| compound | functional | remark | material density [g cm⁻³] | mean number of nearest neighbours | mean bond distance [Å] | energy of formation [eV/atom] |
|---|---|---|---|---|---|---|
| Mg57W30Ta13 metallic glass (at.%) | r2SCAN | a learned potential made the glass | 7.736 | 12.315 | 3.017 | 0.333 |